PbScInCl<sub>6</sub> in P312, trigonal by r2SCAN+rVV10 → valence-band separation E<sub>v1</sub> − E<sub>v2</sub> 0.98 eV
Cs<sub>2</sub>Bi<sub>2</sub>Ga<sub>2</sub>O<sub>7</sub> in P-3m1, trigonal by r²SCAN → valence-band separation E<sub>v1</sub> − E<sub>v2</sub> 0.00 eV
KAc<sub>2</sub>NbO<sub>6</sub> in C2/m, monoclinic by r²SCAN → valence-band separation E<sub>v1</sub> − E<sub>v2</sub> 0.01 eV
SbSeBr in Pnma, orthorhombic by r2SCAN+rVV10 → valence-band separation E<sub>v1</sub> − E<sub>v2</sub> 0.35 eV